Simulation summary

With PBE+D3(BJ), we obtain for AlBP2 (Amm2) a unit cell volume of 448.0 Å³ and a number of formula units Z of 6.
With DFT-r2SCAN, we obtain for Cs2RbRhCl6 (Fm-3m) a unit cell volume of 1273 Å³ and a number of formula units Z of 4.
With PBEsol+D3(BJ), we obtain for ZnCdN4F4 (C2/m) a conventional cell volume of 271.7 Å³, a number of formula units Z of 2 and a volume per atom of 13.58 Å³.
With PET-MAD-S 1.6 (machine-learned potential), we obtain for molybdenum tetraphosphide (MoP4) (C2/c) a unit cell volume (20 atoms) of 324.8 Å³ and a volume per atom of 16.24 Å³.